[r2SCAN+rVV10 with HSE06 band edges] palladium(II) selenite (PdSeO3) (space group P21/m), interstitial oxygen, host decomposition products as atomic reservoirs (remark: further charges may be stable): energy of defect formation with the Fermi level at the gap centre = 2.25 eV
[r2SCAN with HSE06 band edges] CuBeGaSe3 (space group Cm), Cu on Ga's site, in the growth that favours it most (remark: further charges may be stable): energy of defect formation with the Fermi level at the gap centre = -0.36 eV
[r2SCAN with HSE06 band edges] BiCaO3 (space group P21/c), vacant bismuth site, 2a site (0, 0, 0), in equilibrium with the host's decomposition products (remark: further charges may be stable; The perfect crystal gains by a distortion that a defect or a carrier set off in another calculation, so it is probably unstable at 0 K, and these numbers are for the undistorted form): energy of defect formation with the Fermi level at the gap centre = 1.08 eV
[r2SCAN+rVV10 with HSE06 band edges] InBiBa2S5 (space group Cmc21), magnesium substitutional on indium, at the chemical potential limit most favorable to the defect (remark: further charges may be stable): energy of defect formation with the Fermi level at the gap centre = -0.09 eV